DFT results

Calculations on Sr2MnO3F (P4/nmm, no. 129) with r2SCAN+U yield a ∂E_g/∂p of 15.7 meV/GPa, a calculated V(dE_g/dV) of -1.81 eV, a calculated slope of the minimum direct gap vs. ln(V/V_0) of -1.82 eV, a volume dependence of the magnetic moment, ∂ln m/∂ln V of 0.21 and a bulk modulus of 116 GPa.